SiGeC₂ [P3m1, #156], under an applied pressure of 4 GPa; GGA-PBEsol; calculated band gap 1.60 eV
LiBeBO3 [P-1], at 600 K; r²SCAN; κ_ph ∥ a 11 W/m-K; κ_L,b 11 W/m-K; lattice thermal conductivity along [001] 5.3 W/m-K
manganese(II) fluoride [Pa-3, #205]; r2SCAN+U; energy above the ground-state hull 8 meV per atom; D_calc 4.28 g cm⁻³; vs measured: MnF2 (P42/mnm): density 3.891 g/cm³ (298 K)
C19H17ClO [P21]; r2SCAN+rVV10; electron density-of-states effective mass 14 m_0; N_c at 300 K 1.3e+21 cm^-3; energy separation between the two lowest conduction bands 0.00 eV; hole effective mass 29 m_0; DOS effective mass m*_DOS (holes) 11 m_0; valence band effective density of states N_v at 300 K 8.9e+20 cm^-3
LaAgSi [I4₁md, #109]; GGA-PBEsol; cell volume per atom 23.0 Å³ per atom
MgTiN₂ [Pnma, #62], T = 300 K; r²SCAN; median speed of the phonons responsible for heat conduction along the hardest heat-flow direction 3.6 km/s; median lifetime of the phonons responsible for heat conduction along the hardest heat-flow direction 21 ps
CdHgSTe [R3m, #160]; LDA; calculated band gap 0.00 eV
Ca₂PdGa₆ [P-3m1, #164]; r²SCAN; interband imaginary permittivity ε″ at 3 eV 12; interband imaginary permittivity ε″ at 5 eV 5.6
Ti₂TaZn₆ [P6/mmm, #191]; r²SCAN; largest local spin moment inside an integration sphere 0.46 μB
Ba₄La₂RuSbO₁₂ [C2/m, #12]; r2SCAN shifted to the HSE06 gap; refractive index in the long-wavelength limit 2.07; clamped-ion dielectric permittivity ε(∞) 4.29; index of refraction n for 589 nm light 2.14; Δn(λ → ∞) 0.018; 589 nm birefringence 0.035; Abbe no. 18
MgZrRhAl [F-43m, #216], T = 600 K; r²SCAN; frequency below which phonons contribute 50% of κ_L 73 cm-1; frequency below which phonons contribute 90% of κ_L 186 cm-1
Rb2AgF3 [C2/c]; r²SCAN; number of electrons in occupied 4p states per Rb atom 6.0; centre of gravity of the occupied Rb 4p states with respect to the top of the valence band -9.04 eV; number of electrons in occupied 4d states per Ag atom 9.8; centre of gravity of the occupied Ag 4d states with respect to the top of the valence band -1.71 eV; number of electrons in occupied 2p states per F atom 5.8; centre of gravity of the occupied F 2p states with respect to the top of the valence band -2.60 eV
AlTiTaO₆ [P321, #150]; r²SCAN; cell volume per atom 10.1 Å³ per atom
Ni₃Ge/diamond(110) contact; r2SCAN with HSE06 band edges (remark: this method failed its lab check); n-type barrier height 4.28 eV; p-type barrier height 1.02 eV
Sc₃Ni₄Sn₄ [Immm, #71]; r²SCAN; number of electrons in occupied 3d states per Sc atom 1.9; normalized first moment of the occupied Sc 3d projected density of states about E_F -2.04 eV; number of electrons in occupied 3d states per Ni atom 9.0; normalized first moment of the occupied Ni 3d projected density of states about E_F -1.75 eV; number of electrons in occupied 5s states per Sn atom 1.4; normalized first moment of the occupied Sn 5s projected density of states about E_F -8.18 eV
Mn₃VCl₈ [R-3m, #166]; r2SCAN+U+rVV10; in-plane (ab) hole effective mass 9.4 m_0